DFT results

V6O11 (space group P-1) by r²SCAN+U shifted to the HSE06 gap => real part of the refractive index at 589 nm with the electric field 20° off the b axis 3.19, n (λ = 589 nm, E at 4° to a) 3.34, refractive index (589 nm, 19° from c) 3.54
GaAu$_{3}$Ag$_{2}$ (space group C2/c, #15) by r2SCAN => unscreened plasma frequency 6.68 eV, Fermi velocity v$_{F}$ (rms) 10.5 ×10⁵ m/s, figure of merit ρ$_{0λ}$ 12.2 ×10⁻¹⁶ Ω m², minimum plasma frequency 6.53 eV, largest intraband plasma frequency 6.92 eV, ρλ along the most favorable axis 11.6 ×10⁻¹⁶ Ω m²
trigonal HoH$_{3}$ by HSE06 => σ/τ (undoped, 300 K) 0.025 ×10¹⁸ per Ω m s, σ/τ (undoped, 600 K) 0.39 ×10¹⁸ per Ω m s, σ/τ (undoped, 900 K) 1.2 ×10¹⁸ per Ω m s
Ru$_{3}$Ta$_{2}$Ge (space group P4/mmm, #123) by r2SCAN => Ta 5d PDOS at E$_{F}$ (states/eV/Ta atom) 0.84, Ru 4d PDOS at E$_{F}$ (states/eV/Ru atom) 0.52, Ge 4s PDOS at E$_{F}$ (states/eV/Ge atom) 0.10, Ge 4p PDOS at E$_{F}$ (states/eV/Ge atom) 0.073